First-principles data

We ran DFT (r2SCAN) on Ba₃Ga₂Ge₃ [Cmcm] and found that its interband ε2 (3 eV) is 18 and its interband ε2 (5 eV) is 6.0.

When mobile electrons in K₂LiAlP₂ [Ibam] is calculated with r2SCAN with spin–orbit coupling, the highest power factor over relaxation time (with a coefficient of at least 100 microvolt per K, 300 K) is 6.3 ×10¹⁰ W/(m K² s).

We ran DFT (r2SCAN) on Ag₂CdGeS₄ [Pna2₁] and found that its highest mode slope is 6.7 cm-1/GPa, its highest mode Gruneisen parameter is 0.99, its least Gruneisen parameter of modes from 50 cm-1 is 0.1 and its bulk modulus is 58 GPa.

We ran HSE06 with spin–orbit coupling on holes in BiIn2S4 [Imma] and found that its Seebeck coefficient at 900 K (doping 1e+18 per cm³) is -11 μV/K, its Seebeck coefficient at 900 K (doping 1e+19 per cm³) is -11 μV/K, its Seebeck coefficient at 900 K (doping 1e+20 per cm³) is -11 μV/K and its Seebeck coefficient at 900 K (doping 1e+21 per cm³) is -15 μV/K.

When RbNa₂CuS₂ [I4/mmm] is calculated with PBEsol+D3(BJ), the lowest optical phonon at the zone centre (negative if imaginary) is 27.95 cm⁻¹.

We ran hybrid DFT (HSE06) on BaSrFe2O6 [P4/mmm] and found that its sizes of the largest moments within atomic spheres (Fe) is 3.55 μB.

We ran r2SCAN+rVV10 on 3R-MoS2 [R3m] (at 300 K) and found that its median free path (heat carriers) is 150 nm, its median speed (heat carriers) is 3.8 km/s and its median lifetime (heat carriers) is 29 ps.

We ran DFT (r2SCAN) on the In₂AsP(001)/La₃Se₄ interface and found that its interface energy is 0.46 J/m².

When ordered AgGa₀.₅Al₀.₅ [Pmm2] is calculated with DFT (r2SCAN), the permittivity at 633 nm (ε1) is -21 and the permittivity at 633 nm (ε2) is 24.

When BaZn₂Si₂ [I4/mmm] is calculated with DFT (r2SCAN), the reflectance (450 nm) is 53 %, the reflectance (550 nm) is 51 %, the reflectance (633 nm) is 50 % and the reflectance (650 nm) is 50 %.

When HfSnS₃ [P2₁/m] is calculated with r2SCAN+rVV10, the nearest neighbours (Hf–S) is 2.49 Å and the nearest neighbours (Sn–S) is 2.60 Å.

We ran r2SCAN+rVV10 on Nb₄Te₁₇I₄ [C2/c] and found that its band centre from the valence band top (filled shells, I 5p) is -1.63 eV.